DFT results

At the r2SCAN level, Hf2Al3C4 (space group R-3m) shows an energy of formation of -0.60 eV per atom.

According to r2SCAN, wurtzite zinc(II) oxide has a calculated least direct gap of 1.24 eV. As measured, ZnO (P63mc) has a band gap of 3.2 eV (wurtzite).